Computed values

HSE06 + spin-orbit coupling run on ordered Hg0.5Zn0.5Se (Cm) finished: intrinsic σ/τ at 600 K = 0.00084 ×10¹⁸ per Ω m s, intrinsic σ/τ at 900 K = 0.025 ×10¹⁸ per Ω m s
r2SCAN+rVV10 with HSE06 band edges run on tetragonal KrF2(101) with a L21 Co2MnAl(100) overlayer (remark: this method failed a lab check: a barrier's change between two metals on one substrate) finished: hole Schottky barrier = 4.22 eV
r2SCAN+rVV10 run on Sr2CaIn2Bi4 (C2/m) finished: interband ε_2 at 3 eV = 20, interband ε_2 at 5 eV = 5.9
DFT-r2SCAN run on TiAg2Sb (P4/mmm) finished: volumetric mass density = 8.609 g/cm^3, avg. NN distance r_NN = 2.834 Å, a = 4.007 Å, lattice parameter c = 4.629 Å, mean distance between the silver site and the 12 closest atoms = 2.985 Å
HSE06 + spin-orbit coupling run on Hg0.375Mg0.625Te/Hg0.1875Cd0.8125S0.4375Te0.5625 heterojunction on Hg0.3125Mg0.6875Te(001) finished: CBO (Hg0.1875Cd0.8125S0.4375Te0.5625 relative to Hg0.375Mg0.625Te) = -0.508 eV, VBO (Hg0.375Mg0.625Te relative to Hg0.1875Cd0.8125S0.4375Te0.5625) = -0.0722 eV, calculated bandgap of Hg0.375Mg0.625Te = 1.45 eV, calculated bandgap of Hg0.1875Cd0.8125S0.4375Te0.5625 = 0.874 eV
r2SCAN+rVV10 run on wurtzite-derived Zn2PN3(100) on tetragonal CuInSe2(101) finished: W_sep = 0.653 J/m², minimum distance across the interface d_min = 1.87 Å, interface dipole potential = -0.609 eV
DFT-r2SCAN run on Na3Tl3IrO8 (R-3m) finished: average Na Bader charge = 0.88 e, average Tl Bader charge = 1.43 e, average Ir Bader charge = 1.89 e, average O Bader charge = -1.10 e
r2SCAN+rVV10 run on orthorhombic Bi2SiO5(100) on cubic ZnSe(110) finished: W_sep = 0.981 J/m², minimum distance across the interface d_min = 1.94 Å, interface dipole potential = -0.564 eV
DFT-r2SCAN run on Ca2In6Sn (P-3m1) (remark: elastically unstable) finished: volumetric mass density = 5.97 g/cm^3
r2SCAN+rVV10 run on K2CrU2Se6 (C2/m) finished: principal component of the electric field gradient at the potassium site = -1.67 ×10²¹ V/m², asymmetry parameter η of the K EFG tensor = 0.19, magnitude of e²qQ/h at the K site = 2.43 MHz, highest nuclear quadrupole resonance frequency of potassium = 1.22 MHz, principal component of the electric field gradient at the chromium site = -0.95 ×10²¹ V/m², asymmetry parameter η of the Cr EFG tensor = 0.34
DFT-r2SCAN run on CaPdSeO6 (P312), at 300 K finished: median phonon group velocity (heat-carrying modes, minimum-κ direction) = 1.9 km s⁻¹, median relaxation time of heat-carrying phonons along the lowest-κ direction = 15 ps
DD-RSH-CAM run on Lu2WO6 (P212121), Nb on W's site finished: charge-state transition level (0/1-) referenced to the VBM = 2.11 eV, charge-state transition level (0/1-) under the CBM = 4.04 eV